{"formula": "AlBr₃", "sg": "No. 14", "xc": "optB88-vdW", "cell volume [Å³]": 517.3, "number of atoms in the cell": 16}
{"formula": "Ba₂B₆O₉(OH)₄", "sg": "No. 4", "xc": "r2SCAN0", "cell volume (50 atoms) [Å³]": 490.0}
{"formula": "WReS₃Te", "sg": "No. 156", "xc": "optB88-vdW", "cell volume [Å³]": 119.5, "number of atoms in the cell": 6}
{"formula": "CoPS", "sg": "No. 31", "xc": "TM", "cell volume (6 atoms) [Å³]": 79.29, "volume per atom [Å³]": 13.21}
{"formula": "Ti₃Pt₂PdGa₂Al", "sg": "No. 38", "xc": "SevenNet-l3i5 (machine-learned potential)", "cell volume [Å³]": 284.6, "number of atoms in the cell": 18}
{"formula": "AgIn₂Sn₂", "sg": "No. 42", "xc": "TPSS", "cell volume [Å³]": 490.3, "number of formula units Z": 4, "volume per atom [Å³]": 24.52}
{"formula": "Sc5Sb4Se", "sg": "Immm", "xc": "r2SCAN+rVV10", "cell volume [Å³]": 484.2, "number of formula units Z": 2}
{"formula": "Sr₂Hg₄CdAl", "sg": "No. 166", "xc": "PBE", "cell volume (hexagonal axes) [Å³]": 640.6, "number of formula units Z": 3}
{"formula": "CaGaP", "sg": "Cmcm", "xc": "r²SCAN", "cell volume (12 atoms) [Å³]": 264.0}
{"formula": "CsPbClI₂", "sg": "No. 47", "xc": "PBE", "cell volume (Z = 1) [Å³]": 227.8}
{"formula": "Hg₂Ge₂P₃Sb", "sg": "No. 5", "xc": "HSE06", "cell volume [Å³]": 388.8, "number of formula units Z": 2, "volume per atom [Å³]": 24.30}
{"formula": "BaCaTe₂", "sg": "No. 160", "xc": "r²SCAN", "cell volume (hexagonal axes) [Å³]": 456.2, "number of formula units Z": 3, "volume per atom [Å³]": 38.02}
{"formula": "NiAl₃", "sg": "No. 47", "xc": "PBEsol", "cell volume [Å³]": 55.38, "number of formula units Z": 1, "volume per atom [Å³]": 13.84}
{"formula": "PbCl3F4", "sg": "P-1", "xc": "r2SCAN+rVV10", "cell volume [Å³]": 318.4, "number of formula units Z": 2}
{"formula": "Li₃PTeSe₃", "sg": "No. 8", "xc": "HSE06", "cell volume (Z = 2) [Å³]": 392.0, "volume per atom [Å³]": 24.50}
{"formula": "AgLiH₄N₂", "sg": "No. 43", "xc": "PBEsol", "cell volume [Å³]": 792.8, "number of atoms in the cell": 64}
{"formula": "SrHfAu₈Sb₄", "sg": "No. 12", "xc": "PET-OMAD-S (machine-learned potential)", "cell volume [Å³]": 588.6, "number of atoms in the cell": 28}
{"formula": "VFe", "sg": "Pm-3m", "xc": "PBE", "cell volume [Å³]": 23.90, "number of formula units Z": 1}
{"formula": "Ag2ScGaSe2Te2", "sg": "C2", "xc": "PET-MAD-S 1.6 (machine-learned potential)", "cell volume (Z = 2) [Å³]": 464.8}
{"formula": "Sr₃PbHf₂O₉", "sg": "No. 164", "xc": "r²SCAN", "cell volume [Å³]": 213.6, "number of formula units Z": 1}
{"formula": "Cd₂B₂O₅", "sg": "No. 2", "xc": "r²SCAN", "cell volume (18 atoms) [Å³]": 210.8}
{"formula": "hafnon (HfSiO₄)", "xc": "HSE03", "cell volume [Å³]": 256.1, "number of formula units Z": 4}
{"formula": "AgGaSe₂", "sg": "No. 166", "xc": "MS-PBEl", "cell volume (hexagonal axes) [Å³]": 292.4, "number of atoms in the cell": 12, "volume per atom [Å³]": 24.37}
{"formula": "AgScW₂O₈", "sg": "No. 1", "xc": "r²SCAN", "cell volume [Å³]": 152.8, "number of atoms in the cell": 12, "volume per atom [Å³]": 12.73}
{"formula": "Co₅Ge", "sg": "No. 38", "xc": "MACE-MPA-0 (machine-learned potential)", "cell volume [Å³]": 134.7, "number of formula units Z": 2}
{"formula": "YFeO3", "sg": "P63cm", "xc": "r2SCAN+U", "cell volume (Z = 6) [Å³]": 375.6}
{"formula": "Sc₃MgZr₄CrTc₁₅", "sg": "No. 156", "xc": "r²SCAN", "cell volume [Å³]": 401.8, "number of formula units Z": 1}
{"formula": "Ta₃NbCr₂", "sg": "No. 123", "xc": "LDA", "cell volume [Å³]": 90.86, "number of formula units Z": 1}
{"formula": "SrPdGe₃", "sg": "No. 107", "xc": "r²SCAN", "cell volume [Å³]": 206.6, "number of formula units Z": 2}
{"formula": "Ba2TiSnO6", "sg": "P4/mmm", "xc": "PBE", "cell volume (10 atoms) [Å³]": 137.8, "volume per atom [Å³]": 13.78}
{"formula": "ordered Ge₀.₅Si₂.₅N₄", "sg": "No. 166", "xc": "MACE-MPA-0 (machine-learned potential)", "cell volume (hexagonal axes, 42 atoms) [Å³]": 367.0, "volume per atom [Å³]": 8.737}
{"formula": "In₂Ga₂BAs₅", "sg": "No. 119", "xc": "r²SCAN", "cell volume [Å³]": 458.4, "number of formula units Z": 2}